Calculated properties

crystal, space group, functional, field gradient Vzz (Bi) [×10²¹ V/m²], field gradient's asymmetry (Bi), quadrupole coupling size (Bi) [MHz], highest NQR line (Bi) [MHz], field gradient Vzz (Ge) [×10²¹ V/m²], field gradient's asymmetry (Ge)
BiGeSbO6, P-31c, r²SCAN, -10.3, 0.00, 105, 17.5, 1.48, 0.00